Calculated properties

| compound | space group | case | method | coherence fraction κ_C/κ_L at room temperature (MLIP, BTE) [%] | four-phonon scattering fraction for heat-carrying phonons at room temperature (BTE, MLIP) [%] | mean free path above which phonons carry half of the heat at room temperature (Boltzmann transport, machine-learned potential) [nm] |
|---|---|---|---|---|---|---|
| Be2PtSe3 | P-4m2 | temperature: 300 | Boltzmann equation in PET-MAD, on a structure that the potential relaxed and DFT didn't | 0.0 | 7 | 85.5 |
| LiGaF3 | P-31m | temperature: 300 | Boltzmann equation in PET-MAD, on a structure that the potential relaxed and DFT didn't | 8 | 8 | 20.4 |
| magnesium orthogermanate | Pnma | temperature: 300 | Boltzmann equation in PET-MAD, on a structure that the potential relaxed and DFT didn't | 6 | 3 | 34.6 |
| K3Ag3P2 | R-3m | temperature: 300 | Boltzmann equation in PET-MAD, on a structure that the potential relaxed and DFT didn't | 18 | 17 | 8.5 |
| yttrium borate | R-3c | temperature: 300 | Boltzmann equation in PET-MAD, on a structure that the potential relaxed and DFT didn't | 5 | 7 | 15.0 |
| Rb3BiO4 | R3c | temperature: 300 | Boltzmann equation in PET-MAD, on a structure that the potential relaxed and DFT didn't | 32 | 19 | 4.9 |
| CaCo2O4 | P2/m | temperature: 300 | Boltzmann equation in PET-OMAD, on a structure that the potential relaxed and DFT didn't | 1 | 4 | 23.7 |
| pyrite-type ruthenium ditelluride | - | temperature: 300 | Boltzmann equation in PET-MAD, on a structure that the potential relaxed and DFT didn't | 2 | 7 | 51.4 |
| NaLiSiS3 | P21/c | temperature: 300 | Boltzmann equation in PET-MAD, on a structure that the potential relaxed and DFT didn't | 23 | 16 | 9.2 |
| ZnBrCl | Pna21 | temperature: 300 | Boltzmann equation in PET-OMAD, on a structure that the potential relaxed and DFT didn't | 18 | 30 | 9.7 |
| ordered K1.5Na1.5P | P21/m | temperature: 300 | Boltzmann equation in PET-MAD, on a structure that the potential relaxed and DFT didn't | 43 | 14 | 4.5 |
| Ca2CoTaO6 | R-3 | temperature: 300 | Boltzmann equation in PET-MAD, on a structure that the potential relaxed and DFT didn't | 16 | 19 | 2.3 |